Computed values

crystal & symmetry & case & lab value & method & remark & result \\
\hline
MoSi2-type Zr$_2$Pd(001) surface & - & outermost layer a half layer of Pd, subsurface Zr & - & DFT-r2SCAN & - & tensile surface stress averaged over directions 1.0 N/m \\
Cs$_3$AsTe$_3$(221) surface & #198 & - & - & r2SCAN+rVV10 & perhaps lowered by a distortion & surface energy 0.25 J/m² \\
NaMoP$_2$O$_7$ & #14 & - & - & r2SCAN+U & - & quadrupole coupling size (Mo) 0.354 MHz; highest NQR line (Mo) 0.101 MHz \\
MgBeSe$_2$ & #33 & - & - & r2SCAN+rVV10 & - & density 3.75 g/cm³; energy above competing phases 48 meV/atom; cohesive energy 3.94 eV/atom \\
Ru$_2$AlSi & #225 & uniaxial strain ∥ [110]: +1% & - & DFT (LDA) & - & density of states within about 0.2 eV of the Fermi level 0.441 states/eV per atom; mean Fermi velocity 5.955 10⁵ m/s \\
Sc$_5$IrAu$_2$ & #55 & - & - & DFT-r2SCAN & - & interband ε2 (3 eV) 11; interband ε2 (5 eV) 7.5 \\
BaYAgTeSe$_2$ & #63 & - & - & r2SCAN+rVV10 & - & band centre from the valence band top (filled shells, Te 5s) -10.94 eV; electrons per atom (filled shells, Te 5p) 4.9; band centre from the valence band top (filled shells, Te 5p) -2.40 eV; electrons per atom (filled shells, Se 4p) 5.0; band centre from the valence band top (filled shells, Se 4p) -2.39 eV \\
pyrochlore Yb$_2$Ti$_2$O$_7$ & - & - & - & LAK & - & isotropic shear modulus 108 GPa; isotropic Young's modulus 274 GPa; isotropic Poisson's ratio 0.273; elastic constant C11 362 GPa; elastic constant C12 120 GPa; elastic constant C13 120 GPa \\
Na$_2$CO$_3$ & #194 & - & Na2CO3 (C2/m): formation enthalpy -1131 kJ/mol, or -1.954 eV/atom (298 K) & r2SCAN+rVV10 & - & formation energy -1.89 eV per atom \\
V$_6$Si$_5$ & #72 & - & - & DFT-r2SCAN & - & bulk modulus 178 GPa \\
ZrPt$_3$S$_3$Se$_5$ & #6 & - & - & r2SCAN+D3(BJ) & - & lattice constant a 6.226 Å; lattice constant b 3.666 Å; lattice constant c 11.42 Å \\
Sr$_2$Co(OH)$_6$ & #14 & - & - & r2SCAN+U & - & Neel temperature 1.4 K; mean field temperature 2.7 K; Curie Weiss temperature -5.3 K \\
TaW4Ru4 & I4/mmm & - & - & SevenNet-0 (machine-learned potential) & - & bulk modulus 301 GPa \\
Ca$_2$Zn$_2$SiGe & #187 & - & - & DFT-r2SCAN & - & lowest optical phonon at the zone centre (negative if imaginary) 84.44 cm⁻¹ \\
C$_{21}$H$_{48}$N$_3$NaZn & #1 & - & - & r2SCAN+rVV10 & - & energy above hull 105 meV/atom; cohesive energy 4.08 eV/atom; density 1.17 g/cm³ \\
Cu$_7$Ag & #65 & - & - & DFT-r2SCAN & - & colour CIELAB (L*) 86 \\
Sc$_2$SeSBr$_2$ & #25 & - & - & r2SCAN+rVV10 & - & hole mass (along a) 0.32 m_e; hole mass (along b) 0.67 m_e; hole mass (along c) 11 m_e \\
PdGeO$_4$ & #12 & - & - & r2SCAN+rVV10 and r2SCAN & - & electron Frohlich coupling 1.18; electron polaron binding 82 meV; electron polaron mass 1.5 m_e; hole Frohlich coupling 1.54; hole polaron binding 110 meV; hole polaron mass 3.0 m_e \\
V$_3$O$_5$F & #38 & - & - & r2SCAN+U & - & electron effective mass 2.20 electron masses \\
Ca$_{11}$Sn(O$_2$)$_6$F$_{12}$ & #1 & - & - & DFT-r2SCAN & - & shear modulus 40 GPa; Young's modulus 104 GPa \\
Ba$_2$CuAgSb$_2$ & #187 & (1,1) superlattice & - & DFT-r2SCAN & - & density 6.226 g/cm³; mean distance to the nearest neighbour 3.027 Å; lattice constant a 4.745 Å; lattice constant c 9.433 Å; mean distance from Cu to its 3 nearest neighbours 2.739 Å; mean distance from Ag to its 3 nearest neighbours 2.739 Å \\
AuSn$_2$As & #166 & - & - & DFT-r2SCAN & metallic, and in good metals electrons carry most of the heat & bulk over shear modulus 2.24; longitudinal sound speed 3.59 km/s; transverse sound speed 1.90 km/s; mean sound speed 2.12 km/s; Debye temperature 221 K; minimum lattice thermal conductivity 0.50 W/(m K) \\
KNa$_4$CuO$_2$Te & #123 & - & - & DFT-r2SCAN & - & energy above hull 29 meV/atom; cohesive energy 3.09 eV/atom; density 2.94 g/cm³; formation energy with spin-orbit coupling -1.202 eV/atom \\
Sn3SiGe4 & Amm2 & - & - & MACE-MPA-0 (machine-learned potential) & - & volume 27.3 Å³ per atom \\